DFT results

ZrTa2Fe3 in P4/mmm, no. 123, FM ordering / WC / density of states within about 0.4 eV of the Fermi energy 0.820 states/eV per atom / spin polarization around the Fermi energy 46.38 % / maximum local spin moment 0.956 Bohr magnetons
CdZn3Se4 in P-4m2, no. 115, aluminum substitutional on zinc, defect at 2f (0.5, 0.5, 0.26), synthesis conditions under which it forms most readily / r²SCAN+rVV10 with HSE06 band edges / defect formation energy at the valence band maximum (q = +1) -1.34 eV / defect formation energy at the valence band maximum (q = 0) 0.75 eV
delafossite CoPdO2 in R-3m / r²SCAN+U / shear modulus G 97.8 GPa / tensile modulus 257 GPa / negative ratio of transverse to axial strain 0.31 / volumetric mass density 7.99 g/cm^3 / incompressibility K 220 GPa / universal anisotropy index A^U 1.2 [lab value: bulk modulus = 224 GPa (delafossite, 3rd-order Birch-Murnaghan fit, high-pressure XRD)]
Co4GaGe3 in R3, no. 146 / r2SCAN / shear modulus G 92 GPa / tensile modulus 234 GPa
InSe3 in P1, Cl on Se's site, site 1a at 0.56 0.9 0.86 / r²SCAN+rVV10 with HSE06 band edges / E(+/-) - E_VBM 0.97 eV / E_CBM - E(+/-) 0.44 eV
PdRh3Te6 in R3, no. 146 / r2SCAN / ε2^inter(3 eV) 16 / ε2^inter(5 eV) 4.8
Mn3Fe in Cmcm, no. 63 / r2SCAN / bare plasma frequency ωpl 3.01 eV / Fermi-surface rms average of vF 2.74 ×10⁵ m/s / ρ·λ 17.1 ×10⁻¹⁶ Ω m² / smallest principal plasma frequency 2.43 eV / largest principal value of ωp 3.84 eV / ρ0λ along the best axis 11.1 ×10⁻¹⁶ Ω m²
monoclinic ZrO2 in P21/c, Ca on Zr's site next to Ge on Zr's site / HSE06 (remark: the host may rearrange around Ca_Zr–Ge_Zr(0)) / E(0/2-) - E_VBM 1.51 eV / E_CBM - E(0/2-) 3.70 eV
BaAlRhO4 in P21/m, no. 11 / r2SCAN / magnetic moment per atom 0.00 μ_B/atom
Ti2TaRh5 in Pbam / r2SCAN / free-carrier plasma energy without interband screening 2.68 eV / lowest bare plasma energy over all polarisations 2.30 eV / energy of the lowest-lying plasmon 10.94 eV / solar absorptance αs (opaque) 41 % / luminous transmittance T_lum for a 10 nm thin film 15 % / energy width ΔE of the hyperbolic window 0.00 eV
Sm3InS6 in Pnnm / r2SCAN (remark: 4f levels left out) / formation energy relative to the convex hull 0.0 meV per atom / volumetric mass density 5.63 g/cm^3
Y3AgAl3 in C2/m, no. 12 / r2SCAN / electric field gradient Vzz at Ag 5.88 ×10²¹ V/m² / Ag quadrupolar asymmetry parameter ηQ 0.45
YIr3 in Pm-3m, no. 221 / r2SCAN / volumetric mass density 16.88 g/cm^3 / energy above the convex hull of competing phases 230 meV per atom / atomisation energy per atom 6.79 eV per atom / total DOS at the Fermi energy 1.02 per eV per atom
BaB2S4 in R-3c, no. 167 / r²SCAN+rVV10 (remark: elastically unstable) / volumetric mass density 2.84 g/cm^3
Pb2V3O9 in P-3m1, no. 164 / Meep, on r²SCAN / extinction ratio of the wire grid at 365 nm 25.1 dB / optical transmission through the wire-grid polarizer (WGP) at 365 nm 65 %
Hg5In4Cl4 in C2/m / r²SCAN+rVV10 / resistivity–mean free path product along the worst axis 191 ×10⁻¹⁶ Ω m²
BiCl in C2/m, no. 12 / r²SCAN+rVV10 / atomic volume 31.2 Å3/atom
amorphous silicon aluminum yttrium oxynitride (Al/(Si+Al+Y) = 0.21, Y/(Si+Al+Y) = 0.14, N/(N+O) = 0.23) / r²SCAN+rVV10 (remark: a learned potential made the glass) / gravimetric density 3.158 g/cm^3 / tensile modulus 118.557 GPa / average cation coordination number 4.403 / avg. bond length 1.839 angstrom / formation energy E_f -2.654 eV per atom
Ca3Pd3Ga8 in Immm, no. 71 / r2SCAN / elastic tensor component C11 141 GPa / elastic tensor component C12 46.8 GPa / elastic tensor component C13 42.9 GPa / elastic tensor component C22 118 GPa / elastic tensor component C23 49.7 GPa / elastic tensor component C33 152 GPa
YRh4Ga2Al in R-3m, (10-10) surface, 6.2 Å film / HSE12s / work function 3.86 eV
Sr2SnS5 in P21212, no. 18, (041) surface, terminated by 2 S (out of SnS5), with Sr4S3, 2 S, SnS3 (out of SnS5) and Sn beneath / r2SCAN / offset of occupied surface levels above the VB edge 0.96 eV / scalar surface stress ½ Tr f (positive if tensile) 0.5 N/m
BiCrNbO6 in Cmm2, no. 35 / r²SCAN+U / magnetic moment per atom 0.00 μ_B/atom
MnAs4 in C2/m, no. 12 / r2SCAN / bulk elastic modulus 38 GPa
weberite-type Ag2Te2O7 / HSE06 / calculated bandgap energy 0.67 eV